First-principles data

At the r2SCAN+D3(BJ) level, Sb₄Se₃ [Pnma] shows a cell volume V of 918.7 Å³, a number of formula units Z of 4 and a volume per atom of 32.81 Å³.